DFT results

At the r2SCAN + spin-orbit coupling level, AgBS4O14 (space group P21/c) shows a valence-band spin-splitting energy of 0.00 meV, a valence-band spin-splitting strength α$_{v}$ of 0.00 eV Å, a spin-splitting energy ΔE (CB) of 0.00 meV and a conduction-band spin-splitting coefficient α of 0.00 eV Å.

According to LDA, calcium dioxide (CaO$_{2}$) (space group #71) (remark: without LO-TO splitting) has a highest phonon wavenumber at q = 0 (without LO–TO splitting) of 933 cm⁻¹.